Computed values

At the DFT (r2SCAN) level, SrNiCuAl5 in #44 (remark: metallic, and in good metals electrons carry most of the heat) shows a Pugh's ratio B/G of 1.31, a longitudinal sound velocity of 6.44 km s⁻¹, a transverse speed of sound of 3.96 km s⁻¹, an average sound velocity of 4.37 km s⁻¹, a Debye temperature of 500 K and a κ_min of 1.2 W/mK.
At the r2SCAN+rVV10 level, Ba2Zn2Sb2O in #194 shows a Pugh's ratio B/G of 1.51, a longitudinal sound velocity of 4.04 km s⁻¹, a transverse speed of sound of 2.40 km s⁻¹, an average sound velocity of 2.65 km s⁻¹, a Debye temperature of 267 K and a κ_min of 0.56 W/mK.
At the r2SCAN+rVV10 level, SrCuSbSe3 in #11 shows a Pugh's ratio B/G of 1.86, a longitudinal sound velocity of 3.87 km s⁻¹, a transverse speed of sound of 2.16 km s⁻¹, an average sound velocity of 2.41 km s⁻¹, a Debye temperature of 244 K and a κ_min of 0.53 W/mK.
According to r2SCAN+rVV10, α-TiNBr in Pmmn has a Pugh's ratio B/G of 1.39, a longitudinal sound velocity of 4.73 km s⁻¹, a transverse speed of sound of 2.86 km s⁻¹, an average sound velocity of 3.17 km s⁻¹, a Debye temperature of 358 K and a κ_min of 0.84 W/mK.